Calculated properties

| Crystal | Symmetry | System | Theory | Remark | Surface energy γ [J m⁻²] |
|---|---|---|---|---|---|
| Ti3Bi | Cmcm | (010) surface | r2SCAN | - | 0.86 |
| Bi6MgO12 | R-3 | (10-11) surface | r2SCAN | - | 0.14 |
| Pd$_{5}$TlAs | P4/mmm | (100) facet, terminated by half a layer of Pd$_{2}$Tl over Pd$_{3}$As | r2SCAN | - | 1.28 |
| spinel hafnium(IV) nitride | - | (100) facet | r2SCAN | - | 1.36 |
| tetragonal PbTiO3 | P4mm | (100) surface, ending in half a plane of PbO over TiO2 | r2SCAN | - | 0.82 |
| K$_{4}$Sr(CN$_{2}$)$_{3}$ | Im$\bar{3}$m | (310) facet | r2SCAN+rVV10 | may be polar | 0.90 |
| BaTaO3 | Pm-3m | (111) surface | r2SCAN | - | 1.47 |
| BaMgH4 | Cmcm | (001) surface, ending in half a plane of H over BaMgH | r2SCAN | - | 0.51 |
| L10 FeNi | P4/mmm | (110) surface, 8.7 Å film | LDA | doubtful: it includes the strain energy of another functional's geometry | 3.35 |
| zincblende Ge$_{0.5}$Si$_{0.5}$ | F$\bar{4}$3m | (311) facet | r2SCAN | may be polar | 1.53 |
| CuSbTe | Pbcn | (001) surface | r2SCAN | - | 0.35 |
| MnPd3Ga2 | P4/mmm | (110) surface, 4.4 Å film | r2SCAN | - | 1.06 |
| La2SiO4Se | Pbcm | (001) surface, ending in half a plane of LaSe over O | r2SCAN | - | 0.88 |
| LaAu6 | C2/c | (100) surface, 7.7 Å film | SevenNet-0 (machine-learned potential) | - | 0.77 |
| paolovite (Pd$_{2}$Sn) | - | (010) facet, 8.7 Å thick film | PBEsol | - | 1.31 |
| Ca$_{2}$IrN | Cmcm | (130) facet | LDA | perhaps lowered by a distortion | 0.49 |
| NiAs-type FeSb | P63/mmc | (0001) surface, ending in half a plane of Fe over Sb | r2SCAN | - | 1.20 |
| PrNi2Si2 | I4/mmm | (103) surface, no spin | r2SCAN | - | 1.39 |
| Fe$_{3}$Pt | Immm | (015) facet | r2SCAN | - | 2.31 |
| HfZrNb2Si2 | I4mm | (100) surface, 3.8 Å film | PBEsol | - | 2.53 |
| Sr$_{2}$LaBiO$_{6}$ | P2$_{1}$/c | (111) facet | r2SCAN | - | 0.97 |
| Ti$_{2}$PtNiAl$_{2}$ | P$\bar{6}$m2 | (11$\bar{2}$0) facet, 8.7 Å thick film | MACE-MPA-0 (machine-learned potential) | - | 1.83 |
| CaFeCoC$_{2}$ | I$\bar{4}$m2 | (100) facet, 8.5 Å thick film | HSE06 | doubtful: it includes the strain energy of another functional's geometry | 2.10 |
| CdIn$_{2}$TiO$_{6}$ | R3 | (10$\bar{1}$7) facet | r2SCAN | may be polar | 1.27 |